Calculated properties

## Rh$_2$IrPtAl$_4$ in P4/mmm, tetragonal
r²SCAN results
crystallographic density D$_x$: 10.74 g/cm3
energy relative to the most stable decomposition products: 45 meV/atom
cohesive energy E$_c$: 5.83 eV atom⁻¹
DOS at E$_F$: 0.35 per eV per atom

## MoTaNbC$_3$ in I4mm, tetragonal
GGA-PBEsol results
crystallographic density D$_x$: 10.48 g/cm3
mean nearest-neighbor separation: 2.179 Å
cell parameter a: 3.117 Å
unit-cell parameter c: 13.23 Å
avg. NN distance at the Mo site (6 neighbors): 2.207 Å

## Ta$_2$NbO$_6$ in Immm, orthorhombic
r2SCAN+D4 results
crystallographic density D$_x$: 7.72 g/cm3
energy relative to the most stable decomposition products: 26 meV/atom

## RbCdBrCl2 in P4/mbm
GGA-PBEsol results
crystallographic density D$_x$: 4.09 g/cm3